Crystal, Space group, System, Method, Remark, Result
tetragonal TiNbVBi, I4/mmm, ε_biax = +0.5% in the (100) plane, GGA-PBEsol, without LO-TO splitting, top zone-centre optical mode 249 cm⁻¹
rhombohedral BaLaTe2, R-3m, -, GGA-PBEsol, -, frequency of the lowest Γ-point optical mode (negative values denote imaginary frequencies) 86.32 cm⁻¹; ρph(300 K) in the ab plane 28.78 micro-ohm cm; phonon-induced electrical resistivity in the c direction at 300 K 28.20 micro-ohm cm; electron-phonon interaction constant lambda 0.269; mean free path le of conduction electrons at 300 K 8.245 nm
triclinic MnC10O2N8H8, P-1, -, r2SCAN+rVV10, -, hull distance 371 meV/atom; cohesive energy per atom 4.96 eV per atom; theoretical density 1.76 g/cm3
MoPd2, I4/mmm, -, optPBE-vdW, -, D(E) averaged from about 0.4 eV below to about 0.4 eV above EF 0.757 states/eV per atom